First-principles data

The H_i defect in HgZn2Te3 (space group #9) was studied in r²SCAN+rVV10, against HSE06's band edges, where its E_C − E_D equals 0.48 eV, its acceptor level position above E_v equals 0.96 eV, its ionization energy of the deepest defect level, measured from the nearer band edge equals 0.48 eV and its ΔE_form(H_i, q = +1) at the VBM equals 1.13 eV. Within a hydrogen-like model (on r²SCAN's band mass), the Ga_Zn defect in ordered Mg0.25Zn0.75O (space group #8) (remark: a hydrogen-like estimate) is found to have an E_C − E_D of 0.05 eV and an ionization energy of the deepest defect level, measured from the nearer band edge of 0.05 eV. Within a hydrogen-like model (on r²SCAN+rVV10's band mass), the Li_i defect in ordered CdSnSb1.5As0.5 (space group #5) (remark: a hydrogen-like estimate) is found to have an E_C − E_D of 0.00 eV and an ionization energy of the deepest defect level, measured from the nearer band edge of 0.00 eV. Cr on Sn's site in rutile SnO2 (space group P42/mnm) was studied in r²SCAN, against HSE06's band edges, where its E_C − E_D equals 1.68 eV, its acceptor level position above E_v equals 2.20 eV, its ionization energy of the deepest defect level, measured from the nearer band edge equals 1.15 eV, its defect luminescence band maximum equals 0.99 eV and its classical barrier for nonradiative carrier capture equals 0.36 eV.